First-principles data

At the r2SCAN meta-GGA level, a (110) slab of tetragonal MgGa2SnN4 (I-42m, #121) (top layer MgSnN2, then Ga2N2, from the bulk band edges) shows a surface ionization energy of 5.16 eV.
At the r2SCAN meta-GGA level, Y3Mg4Cu2 (C2/m) shows a resistivity times mean free path along worst axis of 25.2 ×10⁻¹⁶ Ω m².
According to DFT (PBEsol), the (100) surface of KCu4Te2S (P4/mmm) has a work function of 4.80 eV.
According to r2SCAN+rVV10, orthorhombic Rb4OICl (Cmcm, #63) has a mean electron mass of 0.42 electron masses.
At the DFT-LDA level, a (100) slab of tetragonal CaIrSn (P4/nmm, #129) (4.4 Å thick layer) shows a work function of 3.18 eV.
At the r2SCAN meta-GGA level, tetragonal BaIrPtGa2 (P4/nmm, #129) shows a states at Fermi level with spin-orbit coupling of 0.44 per eV per atom.
At the r2SCAN meta-GGA level, tetragonal BaZn2Ga2 (I4/mmm, #139) shows a colour CIELAB (L*) of 78, a colour CIELAB (a*) of -4, a colour CIELAB (b*) of -2 and a colour CIELAB (C*) of 4.
At the r2SCAN meta-GGA level, CoIr3 (P63/mmc) shows a colour CIELAB (L*) of 86, a colour CIELAB (a*) of -1, a colour CIELAB (b*) of 3 and a colour CIELAB (C*) of 3.
According to r2SCAN meta-GGA, rhombohedral Zr2MnOs3 (R-3m, #166) has an interband ε2 (0.5 eV) of 79, an interband ε2 (0.75 eV) of 72, an interband ε2 (1 eV) of 56, an interband ε2 (1.25 eV) of 45, an interband ε2 (1.5 eV) of 41 and an interband ε2 (2 eV) of 32.
According to DFT-LDA, tetragonal Cd2ZnSeTe2 (I-4m2, #119) has a lowest optical phonon at the zone centre (negative if imaginary) of 40.51 cm⁻¹.
According to r2SCAN meta-GGA, hexagonal AgCuAl2O4 (P-6m2, #187) has a gap slope with pressure of 24.0 meV/GPa, a calculated gap slope with log volume of -4.23 eV, a calculated least direct gap slope with log volume of -5.34 eV and a hydrostatic bulk modulus of 176 GPa.
At the r2SCAN meta-GGA level, LaAu4In (F-43m) shows an energy of formation of -0.52 eV per atom.
At the r2SCAN meta-GGA level, a (103) slab of tetragonal CaIr2Ge2 (I4/mmm, #139) (top layer Ir, then Ge) shows an outer atoms move out from slab middle (Ir) of -0.35 Å.
According to r2SCAN and HSE06, trigonal SrPdIrO6 (P-31c, #163) has a highest polar longitudinal frequency of 678 cm-1.
At the r2SCAN+D3(BJ) level, monoclinic H4SnP2F2 (C2/m, #12) shows a lowest optical phonon at the zone centre (negative if imaginary) of 64.79 cm⁻¹.
At the r2SCAN meta-GGA level, Hf2RhIn (P4/mmm) shows a mean Bader basin volume (Hf) of 15.8 Å³, a mean Bader basin volume (Rh) of 21.0 Å³ and a mean Bader basin volume (In) of 24.8 Å³.
At the r2SCAN meta-GGA level, cubic Fe2IrGa (F-43m, #216) shows a shear modulus of 49 GPa.
At the r2SCAN meta-GGA level, orthorhombic Y3GaSi3 (Imm2, #44) shows a mean interband ε2 from 800 to 2500 nm of 25.
At the r2SCAN meta-GGA level, orthorhombic Ca2Ag4In5 (Immm, #71) shows a resistivity times mean free path along worst axis of 19.1 ×10⁻¹⁶ Ω m².
According to r2SCAN+U, tetragonal LaCeMo2O8 (I-4, #82) has a mean electron mass of 3.30 electron masses.
According to r2SCAN+rVV10, monoclinic Gd(NO3)(OH)2 (P2_1, #4) has a mean spins with what they induce (Gd) of 7 μB.
At the HSE06 hybrid DFT level, the (N_i + Si_Ga) complex in wurtzite gallium nitride (P6_3mc, #186) shows a transition level above valence band (+2/+1) of 1.03 eV, a transition level below conduction band (+2/+1) of 2.17 eV, a transition level above valence band (+1/0) of 1.80 eV and a transition level below conduction band (+1/0) of 1.40 eV.
According to r2SCAN+rVV10, monoclinic WTeO6 (P2_1/c, #14) has a density of 7.03 g/cm³, an energy above competing phases of 23 meV/atom and a cohesive energy of 5.13 eV/atom.
At the r2SCAN with HSE06 band edges level, Mg on Sc's site in Sm2CoScO6 (P21/c) (remark: further charges may be stable; 4f levels left out) shows a transition level above valence band (0/-1) of 0.65 eV and a transition level below conduction band (0/-1) of 3.65 eV.